Tl2Cd3Te4 [P-4m2]
functional: r²SCAN+rVV10
formation energy: -0.4 eV per atom

Pd$_{2}$AgSn [Fm-3m]
functional: r²SCAN
formation energy: -0.4 eV per atom

K3InP2 [Ibam]
functional: HSE
formation energy: -0.4 eV per atom

KNaTeS$_{2}$ [Cmc2$_{1}$]
functional: r²SCAN+rVV10
formation energy: -0.9 eV per atom